[HSE06] Co2PtNi8 in C2/m, (100) surface, 12.3 Å film: E_vac − E_F = 4.02 eV
[r2SCAN+rVV10] CsScUS5 in Cmcm, #63: electron effective mass m_n* (density of states) = 6.2 m_0, effective density of states for electrons at T = 300 K = 3.8e+20 per cm³, ΔE to next CB (same spin) = 0.03 eV, hole eff. mass = 4.0 m_0, valence-band density-of-states effective mass = 5.5 m_0, valence band effective density of states N_v at 300 K = 3.3e+20 per cm³
[HSE06] MnNbCl6 in C2/c, #15: maximum absolute site-projected moment within Mn spheres = 4.45 μ_B, maximum absolute site-projected moment within Nb spheres = 0.62 μ_B
[r2SCAN] La4AgGaO in Cmcm, #63: CIE L* = 77, redness (a*) = 1, CIELAB yellow-blue coordinate b* = 0.00, C* = 1
[r2SCAN] RbGeF5 in P4/mmm, #123: V/N = 16.8 A^3/atom
[r2SCANh] CrSi2-type tantalum digermanide: net spin moment = 0.00 μB/atom
[r2SCAN with HSE06 band edges] largely disordered CaRh on amorphous HfO2 with 7 O/nm² between them (remark: a learned potential made the glass; doubtful): Φ_Bp = 4.195 eV
[r2SCAN+D3(BJ)] Kr (krypton) in P6_3/mmc, #194, under 2 GPa pressure: electron band mass = 0.40 m_0 [lab value: Kr (solid, Fm-3m) at ambient pressure: electron mass 0.5 m_e (from Wannier series of methyl iodide impurity, impurity absorption spectra)]
[optB88-vdW] Li2PtH6 (lithium hexahydridoplatinate(IV)) in Fm-3m, #225, +3.6% (001) biaxial strain: calculated E_gap = 2.90 eV
[r2SCAN+U] BiMnVO5 in P-1, #2, temperature: 600 K: κ_L ∥ a (within one 100 nm grain) = 1.5 W/(m·K), lattice thermal conductivity along the b axis within a single 100 nm grain = 1.4 W/(m·K), c-axis κ_ph within one 100 nm crystallite = 1.7 W/(m·K)
[r2SCAN+SOC] PtNiCuAl3 in P3m1, #156, neutral copper on the platinum site (Cu_Pt), supercell of 36 atoms: D(E) averaged from about 0.4 eV below to about 0.4 eV above E_F = 0.253 states/eV per atom
[r2SCAN+rVV10] Y3InSe6 in Cmc2_1, #36: C11 = 120 GPa, C12 = 30.6 GPa, C13 = 35.8 GPa, C22 = 97.2 GPa, C23 = 29.4 GPa, C33 = 121 GPa
[r2SCAN+rVV10] tetragonal ZnSnAs2(100)/tetragonal CdSnP2(100) interface, coincidence cell 2: interfacial work of separation = 1.70 J m-2, shortest interfacial contact distance = 2.39 Å, interface dipole energy = 0.01 eV
[PET-OMat-S (machine-learned potential)] W3GaAl3Ge2 in C2, #5: E_f = -0.06 eV per atom
[r2SCAN] BaMgB2O5 in C2: avg. Bader vol. (Ba) = 23.8 Å^3, avg. Bader vol. (Mg) = 5.4 Å^3, avg. Bader vol. (B) = 1.7 Å^3, avg. Bader vol. (O) = 17.1 Å^3
[r2SCAN+rVV10] C14H14Cl2CuN2O2 in P-1, #2: electric field gradient V_zz at Cl = 11.5 ×10²¹ V/m², EFG asymmetry parameter η at the Cl site = 0.13, magnitude of C_Q(Cl) = 22.8 MHz, highest NQR transition frequency for Cl = 11.4 MHz